{"formula": "KWO3 (potassium tungsten oxide)", "sg": "Pm-3m, No. 221", "case": "(310) surface", "xc": "r2SCAN+rVV10", "work function [eV]": 3.31}
{"formula": "WCo7", "sg": "P-6m2", "case": "(10-11) surface, ending in 2 Co over 2 Co and WCo", "xc": "r²SCAN", "work function [eV]": 4.56}
{"formula": "LaCuAl3 intermetallic", "sg": "P21/m, No. 11", "case": "(001) surface", "xc": "r²SCAN", "work function [eV]": 2.63}
{"formula": "(110)-oriented Na surface", "sg": "Im-3m, No. 229", "case": "Na-terminated, with Na beneath", "xc": "r²SCAN", "work function [eV]": 2.85, "experiment": "Na (Im-3m): work function = 2.7 eV (polycrystal)"}
{"formula": "Ag2Cu5", "sg": "I4/mmm", "case": "(001) surface, 11.9 Å film", "xc": "HSE12s", "remark": "doubtful: the k-mesh, or the interpolation on it, may be too coarse", "work function [eV]": 4.14}
{"formula": "FeGa intermetallic", "sg": "R-3m, No. 166", "case": "(10-11) surface, Fe-terminated, with 2 Ga beneath", "xc": "r²SCAN", "work function [eV]": 4.43}
{"formula": "Fe4Ir intermetallic", "sg": "I4/m, No. 87", "case": "(321) surface", "xc": "r²SCAN", "work function [eV]": 4.19}
{"formula": "Ni2Pt3Zn", "sg": "P4/mmm", "case": "(100) surface, ending in half a plane of Pt over Ni2Zn", "xc": "r²SCAN", "work function [eV]": 4.53}
{"formula": "Ta3Pd2 intermetallic", "sg": "I4/mmm, No. 139", "case": "(103) surface, terminated by a half-occupied layer of Ta, with Ta and Pd beneath", "xc": "r²SCAN", "work function [eV]": 3.96}
{"formula": "Pd4AgSn intermetallic", "sg": "C2/m, No. 12", "case": "(100) surface, slab thickness = 8.4 Å", "xc": "r²SCAN", "work function [eV]": 4.40}
{"formula": "Y2MgCu2 intermetallic", "sg": "P4/mbm, No. 127", "case": "(201) surface, Cu-terminated, with Y beneath", "xc": "r²SCAN", "work function [eV]": 3.42}
{"formula": "RhIn2 intermetallic", "sg": "P4/mmm, No. 123", "case": "(100) surface, RhIn-terminated, with In beneath", "xc": "r²SCAN", "work function [eV]": 4.34}